[r²SCAN with spin–orbit coupling] SrRh2O4 in Pnma: r²SCAN bandgap including SOC = 0.97 eV
[r²SCAN with spin–orbit coupling] PbCaTl2O6 in R3: r²SCAN bandgap including SOC = 0.59 eV